Within r2SCAN, CuMnFeS3 (space group Cm) is found to have a total magnetic moment of 0.00 μB/formula unit.
Within r²SCAN+rVV10, LiTl2YCl6 (space group Fm-3m) is found to have a total spin moment per formula unit of 0.00 μB.
Within r²SCANh, LuBi₃Ta₁₂O₃₆ (space group Cm) is found to have a magnetic moment of 0.00 μB/formula unit.
Cu₁₃Ga₂ (space group C2/m) was studied in r2SCAN, where its M_tot equals 0.00 μB per formula unit.
Bi₂Te₃ (space group P-3c1) was studied in optB88-vdW, where its net magnetisation per formula unit equals 0.00 μ_B.
Tl4MoO5 (space group I4) was studied in r2SCAN, where its total magnetic moment equals 0.00 μB/formula unit.
Within BLYP, V₂CoNiSiGe (space group I2₁2₁2₁) (remark: another spin order may be lower) is found to have a net magnetisation per formula unit of 0.94 μ_B.
LiCa₂RuO₆ (space group I4/m) was studied in HSE06 (remark: another spin order may be lower), where its total magnetic moment equals 1.0 μB per formula unit.